Calculated properties

DFT (r2SCAN) gives Sc2CuAs (P21/m) a states at the Fermi level of 0.76 per eV per atom.
DFT (r2SCAN) gives TiNbSb (I4/mmm) a states at the Fermi level of 0.60 per eV per atom.